Computed values

| crystal | symmetry | system | theory | magnetic moment [μB per atom] | experimental value |
|---|---|---|---|---|---|
| orthorhombic NiPdPt$_2$O$_6$ | #65 | - | r²SCAN+U | 0.0 | - |
| Fe3N | P-6m2 | - | HSE06 | 1.7 | Fe3N (ε, P6322): saturation moment per atom = 1.5 μB |
| CsRhTe2 | R-3m | - | r²SCAN+rVV10 | 0.0 | - |
| trigonal Sr$_3$MgFe$_2$O$_9$ | #164 | - | HSE06 | 0.0 | - |
| tetragonal Ca$_3$UN$_4$ | #139 | - | r2SCAN | 0.0 | - |
| tetragonal W$_2$OsN | #129 | - | r2SCAN | 0.0 | - |
| AcInTe2 | I41/amd | - | rev-vdW-DF2 | 0.0 | - |
| monoclinic Mn$_7$Si$_3$O$_{14}$ | #4 | - | r²SCAN+U | 0.0 | - |
| α-VIr | - | - | HSE06+D3 | 0.0 | - |
| monoclinic FeNb$_2$TeS$_5$ | #8 | - | LDA | 0.2 | - |
| GdVO4 | I41/amd | -1.6% uniaxial strain along [001] | HSE06 | 1.2 | - |
| cubic Nb$_3$Ru | #225 | - | r2SCAN | 0.0 | - |